DFT results

* Bi2Te3-type In2Te3: r2SCAN+rVV10 bare plasma frequency ω_pl 2.40 eV, rms Fermi velocity ⟨v_F²⟩^(1/2) 5.61 ×10⁵ m/s, bulk resistivity × electron mean free path 52.2 ×10⁻¹⁶ Ω m², minimum plasma energy ħω_p 2.07 eV, max. plasma freq. 2.95 eV, ρ × λ (best axis) 32.7 ×10⁻¹⁶ Ω m²
* Ca4Ni2RuC5 [C2/m]: DFT (r2SCAN) bare plasma frequency ω_pl 2.19 eV, rms Fermi velocity ⟨v_F²⟩^(1/2) 2.64 ×10⁵ m/s, bulk resistivity × electron mean free path 32.3 ×10⁻¹⁶ Ω m², minimum plasma energy ħω_p 0.43 eV, max. plasma freq. 3.46 eV, ρ × λ (best axis) 15.0 ×10⁻¹⁶ Ω m²